First-principles data

When a nanosheet of InGeTe₃ in P3̄1m (2-layer slab) is calculated with rVV10, the valence band maximum below the vacuum level is 5.33 eV.
When the (0001) surface of K3(CO3)F in R-3c (ending in half a plane of F over K3CO3, from the bulk band edges) is calculated with HSE06, the valence band maximum below the vacuum level is 5.64 eV.
When the (010) surface of Rb2MnTe2 in Ibam (ending in Rb over Te, from the bulk band edges) is calculated with HSE06, the valence band maximum below the vacuum level is 4.05 eV.
When a (0 1 0)-oriented NbTaP₂ surface in Pc (14.1 Å thick film) is calculated with r2SCAN, the valence band maximum below the vacuum level is 4.07 eV.